Simulation summary

r2SCAN+rVV10 gives PbGeF6 in R-3 a Fröhlich electron–LO-phonon coupling constant α for the conduction band of 6.71, a dimensionless Fröhlich parameter α (holes) of 12.42 and an average LO phonon energy of 31 meV.
r2SCAN+rVV10 gives TlCl in Pm-3m a Fröhlich electron–LO-phonon coupling constant α for the conduction band of 2.13, a binding energy of the large electron polaron of 46.1 meV, a dimensionless Fröhlich parameter α (holes) of 2.84, an E_b of the large hole polaron of 62.0 meV, a static dielectric constant used in the polaron calculation of 39.2 and an average LO phonon energy of 21 meV.
r²SCAN predicts that Li₆SrCa₂O₆ in R3̄ has a Fröhlich electron–LO-phonon coupling constant α for the conduction band of 2.99, a binding energy of the large electron polaron of 224.8 meV, a dimensionless Fröhlich parameter α (holes) of 4.27, an E_b of the large hole polaron of 327.4 meV, an electronic dielectric constant used for the polaron calculation of 3.15 and a static dielectric constant used in the polaron calculation of 11.0.
r2SCAN+rVV10 gives Rb2ZnS2 in Ibam a Fröhlich electron–LO-phonon coupling constant α for the conduction band of 1.67, a binding energy of the large electron polaron of 48.1 meV, an average LO phonon energy of 28 meV and a static dielectric constant used in the polaron calculation of 7.3.
r²SCAN gives Al₄CO₄ in Cm a Fröhlich electron–LO-phonon coupling constant α for the conduction band of 1.09, a binding energy of the large electron polaron of 111.5 meV, a dimensionless Fröhlich parameter α (holes) of 5.01, an electronic dielectric constant used for the polaron calculation of 3.13, a static dielectric constant used in the polaron calculation of 5.9 and an average LO phonon energy of 101 meV.
r²SCAN gives pyrite-type ZnSe₂ a Fröhlich electron–LO-phonon coupling constant α for the conduction band of 0.84, a binding energy of the large electron polaron of 18.1 meV, a dimensionless Fröhlich parameter α (holes) of 0.97, an E_b of the large hole polaron of 21.0 meV, an average LO phonon energy of 21 meV and an electronic dielectric constant used for the polaron calculation of 10.26.
r2SCAN+rVV10 gives NaInBr2 in Cmcm a Fröhlich electron–LO-phonon coupling constant α for the conduction band of 2.78, a binding energy of the large electron polaron of 49.1 meV, an E_b of the large hole polaron of 47.5 meV, an average LO phonon energy of 17 meV and a static dielectric constant used in the polaron calculation of 23.9.
r2SCAN+rVV10 gives NbOCl2 in C2 a Fröhlich electron–LO-phonon coupling constant α for the conduction band of 2.35, a binding energy of the large electron polaron of 117.7 meV, a dimensionless Fröhlich parameter α (holes) of 9.07, an average LO phonon energy of 53 meV and a static dielectric constant used in the polaron calculation of 12.8.
r²SCAN gives Ra₂BiNbO₆ in I4/m a Fröhlich electron–LO-phonon coupling constant α for the conduction band of 2.71 and a binding energy of the large electron polaron of 192.7 meV.
PBE gives KGeClF₂ in P2₁/m a Fröhlich electron–LO-phonon coupling constant α for the conduction band of 6.53, a dimensionless Fröhlich parameter α (holes) of 8.51, an electronic dielectric constant used for the polaron calculation of 2.63, a static dielectric constant used in the polaron calculation of 7.2 and an average LO phonon energy of 27 meV.
r²SCAN predicts that chalcopyrite CaGeN₂ has a Fröhlich electron–LO-phonon coupling constant α for the conduction band of 1.05, a binding energy of the large electron polaron of 68.3 meV, a dimensionless Fröhlich parameter α (holes) of 1.83, an E_b of the large hole polaron of 123.7 meV, an electronic dielectric constant used for the polaron calculation of 5.19 and a static dielectric constant used in the polaron calculation of 14.7.
r2SCAN+rVV10 predicts that InGeBr₃ in R3c has a Fröhlich electron–LO-phonon coupling constant α for the conduction band of 2.72, a binding energy of the large electron polaron of 51.5 meV, an E_b of the large hole polaron of 28.5 meV, an average LO phonon energy of 18 meV and a static dielectric constant used in the polaron calculation of 27.4.